Simulation summary

With r2SCAN, we obtain for eta carbide (Fe2C) a Fe 3d orbital occupancy per atom of 6.6, a band center ε_3d − EF of occupied Fe states of -3.10 eV, a C 2p orbital occupancy per atom of 3.4 and a band center ε_2p − EF of occupied C states of -6.03 eV.
Calculations on Mg6ZnAl2 in P-62m, hexagonal with r2SCAN yield a Zn 3d orbital occupancy per atom of 10, a band center ε_3d − EF of occupied Zn states of -7.62 eV, an Al 3p orbital occupancy per atom of 3.4 and a band center ε_3p − EF of occupied Al states of -2.66 eV.
With r2SCAN, we obtain for MnAs4 in C2/m, monoclinic a Mn 3d orbital occupancy per atom of 5.5, a band center ε_3d − EF of occupied Mn states of -3.46 eV, an As 4s orbital occupancy per atom of 1.7, a band center ε_4s − EF of occupied As states of -11.46 eV, an As 4p orbital occupancy per atom of 3.4 and a band center ε_4p − EF of occupied As states of -3.96 eV.
With r2SCAN, we obtain for ScRhPdZn in F-43m, cubic a Zn 3d orbital occupancy per atom of 10 and a band center ε_3d − EF of occupied Zn states of -7.42 eV.
With r²SCAN+rVV10, we obtain for Ba4PtAu in C2/c a Ba 5p orbital occupancy per atom of 6.0, a band center ε_5p − EF of occupied Ba states of -14.32 eV, a Pt 5d orbital occupancy per atom of 9.5, a band center ε_5d − EF of occupied Pt states of -3.03 eV, an Au 5d orbital occupancy per atom of 9.8 and a band center ε_5d − EF of occupied Au states of -4.87 eV.
With r2SCAN, we obtain for La4Ti5O2S12 in Amm2, orthorhombic a La 5d orbital occupancy per atom of 1.4, an occupied La 5d band center relative to the valence band maximum of -3.93 eV, a La 4f orbital occupancy per atom of 0.2, an occupied La 4f band center relative to the valence band maximum of -2.96 eV, a Ti 3d orbital occupancy per atom of 2.4 and an occupied Ti 3d band center relative to the valence band maximum of -2.91 eV.
With r2SCAN, we obtain for CaCu in P21/m a Cu 3d orbital occupancy per atom of 9.9 and a band center ε_3d − EF of occupied Cu states of -3.04 eV.
Calculations on thallium tin trichloride (TlSnCl3) in R-3, rhombohedral with r²SCAN+rVV10 yield a Cl 3p orbital occupancy per atom of 5.4 and an occupied Cl 3p band center relative to the valence band maximum of -2.11 eV.
With r2SCAN, we obtain for ScZrPSe in R3m, rhombohedral a Se 4p orbital occupancy per atom of 4.7 and a band center ε_4p − EF of occupied Se states of -4.59 eV.
With r²SCAN+rVV10, we obtain for GaTi4Te8 in F-43m, cubic a Ga 4s orbital occupancy per atom of 1.2, a band center ε_4s − EF of occupied Ga states of -7.27 eV, a Ga 4p orbital occupancy per atom of 1.9, a Ti 3d orbital occupancy per atom of 2.8, a band center ε_3d − EF of occupied Ti states of -1.84 eV and a Te 5s orbital occupancy per atom of 1.8.
With r²SCAN+U+rVV10, we obtain for vanadyl molybdate (VMoO5) in P1, triclinic a V 3d orbital occupancy per atom of 3.0, an occupied V 3d band center relative to the valence band maximum of -3.88 eV, a Mo 4d orbital occupancy per atom of 3.3, an occupied Mo 4d band center relative to the valence band maximum of -5.79 eV, an O 2p orbital occupancy per atom of 4.7 and an occupied O 2p band center relative to the valence band maximum of -4.20 eV.
With r²SCAN+rVV10, we obtain for MgGa2TeSe6 in C2/c, monoclinic a Se 4p orbital occupancy per atom of 4.6 and an occupied Se 4p band center relative to the valence band maximum of -2.48 eV.
Calculations on FePd4Au3 in P4/mmm with r2SCAN yield a Fe 3d orbital occupancy per atom of 6.4, a band center ε_3d − EF of occupied Fe states of -3.89 eV, a Pd 4d orbital occupancy per atom of 9.4, a band center ε_4d − EF of occupied Pd states of -2.54 eV, an Au 5d orbital occupancy per atom of 9.7 and a band center ε_5d − EF of occupied Au states of -3.98 eV.
With r2SCAN, we obtain for Rb3Sr3IrO8 in R-3m, rhombohedral a Rb 4p orbital occupancy per atom of 5.9, a band center ε_4p − EF of occupied Rb states of -10.19 eV, an Ir 5d orbital occupancy per atom of 5.9, a band center ε_5d − EF of occupied Ir states of -5.36 eV, an O 2p orbital occupancy per atom of 5.1 and a band center ε_2p − EF of occupied O states of -1.93 eV.
Calculations on MoMnSb in F-43m, cubic with r2SCAN yield a Mo 4d orbital occupancy per atom of 5.3, a band center ε_4d − EF of occupied Mo states of -2.59 eV, a Mn 3d orbital occupancy per atom of 6.1, a band center ε_3d − EF of occupied Mn states of -1.77 eV, a Sb 5s orbital occupancy per atom of 1.4 and a band center ε_5s − EF of occupied Sb states of -10.68 eV.
Calculations on Tl2BiP2S7 in C2/c, monoclinic with r²SCAN+rVV10 yield a Tl 6s orbital occupancy per atom of 2.0, an occupied Tl 6s band center relative to the valence band maximum of -3.73 eV, a Tl 6p orbital occupancy per atom of 0.9, a Bi 6s orbital occupancy per atom of 2.0, an occupied Bi 6s band center relative to the valence band maximum of -9.77 eV and a Bi 6p orbital occupancy per atom of 2.1.
Calculations on La5Co2Ag2 in Cmce, orthorhombic with r2SCAN yield an Ag 4d orbital occupancy per atom of 9.7 and a band center ε_4d − EF of occupied Ag states of -5.13 eV.
Calculations on Zn4In2O7 in P6_3/mmc, hexagonal with r2SCAN yield an O 2p orbital occupancy per atom of 5.2 and an occupied O 2p band center relative to the valence band maximum of -2.62 eV.
Calculations on KTlHg2Cl8 in P-1 with r²SCAN+rVV10 yield a K 3p orbital occupancy per atom of 6.0, an occupied K 3p band center relative to the valence band maximum of -11.19 eV, a Tl 6s orbital occupancy per atom of 1.1, an occupied Tl 6s band center relative to the valence band maximum of -5.79 eV, a Tl 6p orbital occupancy per atom of 1.3 and a Hg 5d orbital occupancy per atom of 9.9.
Calculations on La5CoGe2 in Pbam with r2SCAN yield a Ge 4s orbital occupancy per atom of 1.4, a band center ε_4s − EF of occupied Ge states of -7.74 eV, a Ge 4p orbital occupancy per atom of 3.0 and a band center ε_4p − EF of occupied Ge states of -1.56 eV.
Calculations on Mo3SeBr7 in P3m1, trigonal with r²SCAN+U+rVV10 yield a Mo 4d orbital occupancy per atom of 4.7, an occupied Mo 4d band center relative to the valence band maximum of -2.82 eV, a Se 4p orbital occupancy per atom of 4.4, an occupied Se 4p band center relative to the valence band maximum of -1.90 eV, a Br 4p orbital occupancy per atom of 5.3 and an occupied Br 4p band center relative to the valence band maximum of -2.62 eV.
Calculations on BiSn3Te4 in R-3m, rhombohedral with r²SCAN+rVV10 yield a Bi 6s orbital occupancy per atom of 2.0, a band center ε_6s − EF of occupied Bi states of -11.56 eV, a Bi 6p orbital occupancy per atom of 2.8, a band center ε_6p − EF of occupied Bi states of -3.83 eV, a Sn 5s orbital occupancy per atom of 1.9 and a band center ε_5s − EF of occupied Sn states of -6.87 eV.
With r2SCAN, we obtain for Sc4Ni3 in C2/m, monoclinic a Sc 3d orbital occupancy per atom of 1.9, a band center ε_3d − EF of occupied Sc states of -1.78 eV, a Ni 3d orbital occupancy per atom of 8.9 and a band center ε_3d − EF of occupied Ni states of -2.20 eV.
With r²SCAN+U, we obtain for CaFeGe2O6 in P2_1/c, monoclinic a Fe 3d orbital occupancy per atom of 6.2, an occupied Fe 3d band center relative to the valence band maximum of -3.26 eV, a Ge 4s orbital occupancy per atom of 0.6, an occupied Ge 4s band center relative to the valence band maximum of -9.17 eV, a Ge 4p orbital occupancy per atom of 1.0 and an occupied Ge 4p band center relative to the valence band maximum of -6.17 eV.
Calculations on Mg3Fe4V6O24 in P-1, triclinic with r²SCAN+U yield a Fe 3d orbital occupancy per atom of 5.6, an occupied Fe 3d band center relative to the valence band maximum of -5.61 eV, a V 3d orbital occupancy per atom of 2.9, an occupied V 3d band center relative to the valence band maximum of -3.21 eV, an O 2p orbital occupancy per atom of 4.9 and an occupied O 2p band center relative to the valence band maximum of -2.35 eV.
Calculations on Hf6CoZn5 in Immm, orthorhombic with r2SCAN yield a Hf 5d orbital occupancy per atom of 3.5, a band center ε_5d − EF of occupied Hf states of -1.96 eV, a Co 3d orbital occupancy per atom of 7.7, a band center ε_3d − EF of occupied Co states of -2.43 eV, a Zn 3d orbital occupancy per atom of 9.9 and a band center ε_3d − EF of occupied Zn states of -7.36 eV.
Calculations on NiRuRh2 in Pmmm, orthorhombic with r2SCAN yield a Ni 3d orbital occupancy per atom of 8.8, a band center ε_3d − EF of occupied Ni states of -1.94 eV, a Ru 4d orbital occupancy per atom of 7.1, a band center ε_4d − EF of occupied Ru states of -3.24 eV, a Rh 4d orbital occupancy per atom of 8.2 and a band center ε_4d − EF of occupied Rh states of -3.26 eV.
Calculations on La2C2F in C2/c, monoclinic with r2SCAN yield a F 2p orbital occupancy per atom of 5.5 and a band center ε_2p − EF of occupied F states of -7.55 eV.
With r²SCAN+U, we obtain for MgMn3CrO8 in Cm a Mn 3d orbital occupancy per atom of 4.8, an occupied Mn 3d band center relative to the valence band maximum of -4.80 eV, a Cr 3d orbital occupancy per atom of 4.1, an occupied Cr 3d band center relative to the valence band maximum of -2.82 eV, an O 2p orbital occupancy per atom of 5.0 and an occupied O 2p band center relative to the valence band maximum of -4.17 eV.
With r²SCAN+rVV10, we obtain for Ba2SeF2 in I4/mmm a Ba 5p orbital occupancy per atom of 5.9, an occupied Ba 5p band center relative to the valence band maximum of -12.04 eV, a Se 4p orbital occupancy per atom of 5.4, an occupied Se 4p band center relative to the valence band maximum of -0.80 eV, a F 2p orbital occupancy per atom of 5.7 and an occupied F 2p band center relative to the valence band maximum of -4.66 eV.
Calculations on CoGeTeO6 in P-31c, trigonal with r²SCAN+U yield a Te 5s orbital occupancy per atom of 0.7, an occupied Te 5s band center relative to the valence band maximum of -9.99 eV, a Te 5p orbital occupancy per atom of 1.3, an occupied Te 5p band center relative to the valence band maximum of -5.73 eV, an O 2p orbital occupancy per atom of 5.0 and an occupied O 2p band center relative to the valence band maximum of -3.02 eV.
With r2SCAN, we obtain for K2B2Se3O10 in Pnma, orthorhombic a K 3p orbital occupancy per atom of 6.0, an occupied K 3p band center relative to the valence band maximum of -10.90 eV, a B 2p orbital occupancy per atom of 1.1, an occupied B 2p band center relative to the valence band maximum of -5.75 eV, a Se 4p orbital occupancy per atom of 2.2 and an occupied Se 4p band center relative to the valence band maximum of -4.66 eV.